Simulation summary

When TaSeCl (P2_1/m, no. 11) is calculated with vdW-DF-cx, the layer exfoliation energy is 18.5 meV Å⁻².